DFT results

Compound  Symmetry  Case  observed  Theory  Remark  Result
ReMnSi  Pnma  -  -  DFT (r2SCAN)  -  lead of parallel spins over the best other order -124 meV per magnetic atom
InGa2Al2P5 (100) surface  Imm2  slab thickness = 7.8 Å  -  SCAN  -  surface electron affinity 4.2 eV
CaZn4O5  I-4  -  -  DFT (r2SCAN)  -  density-of-states mass of the electrons 0.28 mₑ; electron mass in the lightest direction 0.29 mₑ; electron mass in the heaviest direction 0.30 mₑ; electrons' distance to the next band at their edge 4.29 eV; density-of-states mass of the holes 4.65 mₑ; hole mass in the lightest direction 2.44 mₑ
ZrN  Fm-3m  in the unit cell of ZrC  unstrained ZrN (NaCl type, Fm-3m): band gap 0 eV (a metal, no gap)  DFT-LDA  -  computed band gap 0.0 eV
Ba2BiAt  R-3m  -  -  DFT (r2SCAN)  -  density 5.88 g/cm³; energy above competing phases -37 meV/atom
Rb2PbCl6  Fm-3m  -  -  the Bethe-Salpeter equation (on r2SCAN's bands)  -  total oscillator strength of the first bright exciton 0.78 per nm³; height of the lowest singlet exciton above the lowest triplet 188.8 meV; binding energy of the lowest singlet exciton by the Bethe-Salpeter equation 0.852 eV; height of the first bright exciton above the lowest singlet 473 meV
TiSiO4  F-43m  -  -  HSE03  -  computed band gap 5.5 eV
1T-HfS2  P-3m1  sheet, 3 layers  -  PET-OMAD-S+D3(BJ) (machine-learned potential)  -  cleavage energy 0.7 J/m2
SrTiO3  R3m  -  SrTiO3 (cubic, Pm-3m): refractive index 2.41 (298 K); SrTiO3 (perovskite, Pm-3m): electronic permittivity 5.2; SrTiO3 (phase not stated): size of the birefringence 0.0024 (single crystal, fully 18O-substituted, approximate low-temperature maximum, under 1.40 kV/cm along [110], rotating analyzer)  DFT (PBEsol)  -  mean electronic relative permittivity 6.238; long-wavelength refractive index (mean over directions) 2.498; birefringence (extraordinary less ordinary index) -0.018
CdZn3S4  P-43m  -  -  r2SCAN+rVV10  -  density 4.39 g/cm³; energy above competing phases 17 meV/atom; cohesive energy 3.24 eV/atom
T2-MgAl2C2  P-3m1  external pressure of 2 GPa  -  GW (G0W0@LDA)  -  computed band gap 2.4 eV
NdSmN2  R-3m  -  -  r2SCAN+rVV10  4f moments left out  net magnetic moment 0.0 μB/atom